DFT results

Calculations on tetragonal Na2CdSiO4 (space group I-42m) with r2SCAN meta-GGA yield a unit cell volume of 216.6 Å³ and a number of atoms in the cell of 16.

With r²SCAN+rVV10, we obtain for hexagonal MgAl2P2 (space group P63/mmc) a unit cell volume (10 atoms) of 193.0 Å³ and a volume per atom of 19.30 Å³.

With r²SCAN+U, we obtain for monoclinic CoW(PO4)2 (space group P21/m) a unit cell volume (Z = 2) of 284.4 Å³.

Calculations on cubic ZrN (space group F-43m) with DFT-LDA yield a unit cell volume (8 atoms) of 117.3 Å³ and a volume per atom of 14.66 Å³.

Calculations on orthorhombic SnGe2SiO8 (space group Cmmm) with MACE-MPA-0 (machine-learned potential) yield a unit cell volume of 238.7 Å³ and a number of formula units Z of 2.

Calculations on orthorhombic InAl2As3 (space group Imm2) with r2SCAN meta-GGA yield a unit cell volume (12 atoms) of 294.7 Å³.

With revPBE, we obtain for cubic Co (space group Fm-3m) a unit cell volume of 44.35 Å³ and a number of atoms in the cell of 4.

Calculations on SiSCl (space group P-1) with r²SCAN+rVV10 yield a unit cell volume of 157.1 Å³ and a number of formula units Z of 2.

With r²SCAN+D4, we obtain for trigonal WSiP3 (space group P-3m1) a unit cell volume (Z = 2) of 178.7 Å³.

With r2SCAN meta-GGA, we obtain for hexagonal LuCdIn (space group P-62m) a unit cell volume of 214.1 Å³ and a number of atoms in the cell of 9.

With r2SCAN meta-GGA, we obtain for hexagonal ThZnGa (space group P-6m2) a unit cell volume (Z = 1) of 66.51 Å³.

Calculations on Pt3AlO6 (space group R3m) with r2SCAN meta-GGA yield a unit cell volume (hexagonal axes, Z = 3) of 354.3 Å³ and a volume per atom of 11.81 Å³.

Calculations on cubic Sc2PtAg (space group Fm-3m) with r2SCAN meta-GGA yield a unit cell volume (Z = 4) of 297.3 Å³.

With r2SCAN meta-GGA, we obtain for orthorhombic Ba2NiO3 (space group Immm) a unit cell volume of 198.0 Å³ and a number of atoms in the cell of 12.

Calculations on hexagonal LaZnAs (space group P63/mmc) with optPBE-vdW yield a unit cell volume of 139.6 Å³ and a number of formula units Z of 2.

Calculations on tetragonal Zr2Si (space group P4/nmm) with PET-MAD-S 1.6 (machine-learned potential) yield a unit cell volume (Z = 2) of 118.9 Å³.